DFT results

compound; space group; case; method; remark; result
chalcopyrite CuGaTe2; I-42d, No. 122; p-type carriers; r2SCAN+SOC; The undoped crystal's own electrons and holes change the coefficient by 10 μV/K or more up to 10¹⁹ per cm³ at 900 K, and the second set's often at heavier doping and lower temperature too. Those values hang on the gap, and on giving electrons and holes the same relaxation time. r2SCAN usually makes a gap too narrow. HSE06 gives these bands a gap of 1.18 eV; "Seebeck coefficient α for a doping density of 1e+18/cm³ at 300 K 424 uV/K; Seebeck coefficient α for a doping density of 1e+19/cm³ at 300 K 236 uV/K; Seebeck coefficient α for a doping density of 1e+20/cm³ at 300 K 89 uV/K; Seebeck coefficient α for a doping density of 1e+21/cm³ at 300 K 33 uV/K"
SrZr(AsO4)2; C2/m, No. 12; electron transport; r2SCAN+SOC; -; "Seebeck coefficient α for a doping density of 1e+18/cm³ at 300 K -561 uV/K; Seebeck coefficient α for a doping density of 1e+19/cm³ at 300 K -363 uV/K; Seebeck coefficient α for a doping density of 1e+20/cm³ at 300 K -173 uV/K; Seebeck coefficient α for a doping density of 1e+21/cm³ at 300 K -30 uV/K"
K6MgO4; P6_3mc, No. 186; electron transport; r2SCAN+SOC; -; "Seebeck coefficient α for a doping density of 1e+18/cm³ at 300 K -421 uV/K; Seebeck coefficient α for a doping density of 1e+19/cm³ at 300 K -230 uV/K; Seebeck coefficient α for a doping density of 1e+20/cm³ at 300 K -79 uV/K; Seebeck coefficient α for a doping density of 1e+21/cm³ at 300 K -16 uV/K"
PrSF; P4/nmm, No. 129; electron transport; r2SCAN+SOC; -; "Seebeck coefficient α for a doping density of 1e+18/cm³ at 300 K -390 uV/K; Seebeck coefficient α for a doping density of 1e+19/cm³ at 300 K -200 uV/K; Seebeck coefficient α for a doping density of 1e+20/cm³ at 300 K -62 uV/K"
vacancy-ordered double perovskite Rb2TiBr6; -; p-type carriers; r2SCAN+SOC; -; "Seebeck coefficient α for a doping density of 1e+18/cm³ at 300 K 627 uV/K; Seebeck coefficient α for a doping density of 1e+19/cm³ at 300 K 430 uV/K; Seebeck coefficient α for a doping density of 1e+20/cm³ at 300 K 245 uV/K; Seebeck coefficient α for a doping density of 1e+21/cm³ at 300 K 104 uV/K"
BaMoON2; C222_1, No. 20; p-type carriers; r2SCAN+SOC; The undoped crystal's own electrons and holes change the coefficient by 10 μV/K or more up to 10¹⁸ per cm³ at 900 K, and the second set's often at heavier doping and lower temperature too. Those values hang on the gap, and on giving electrons and holes the same relaxation time. r2SCAN usually makes a gap too narrow. HSE06 gives these bands a gap of 1.85 eV; "Seebeck coefficient α for a doping density of 1e+18/cm³ at 300 K 579 uV/K; Seebeck coefficient α for a doping density of 1e+19/cm³ at 300 K 385 uV/K; Seebeck coefficient α for a doping density of 1e+20/cm³ at 300 K 220 uV/K; Seebeck coefficient α for a doping density of 1e+21/cm³ at 300 K 131 uV/K"
Mg3PN; P4/mbm; electrons; r2SCAN+SOC; -; "Seebeck coefficient α for a doping density of 1e+18/cm³ at 300 K -426 uV/K; Seebeck coefficient α for a doping density of 1e+19/cm³ at 300 K -236 uV/K; Seebeck coefficient α for a doping density of 1e+20/cm³ at 300 K -86 uV/K; Seebeck coefficient α for a doping density of 1e+21/cm³ at 300 K -32 uV/K"
Sr2Al2SiO7; P2_1, No. 4; electron transport; HSE06+SOC; -; "Seebeck coefficient α for a doping density of 1e+18/cm³ at 300 K -386 uV/K; Seebeck coefficient α for a doping density of 1e+19/cm³ at 300 K -197 uV/K; Seebeck coefficient α for a doping density of 1e+20/cm³ at 300 K -60 uV/K"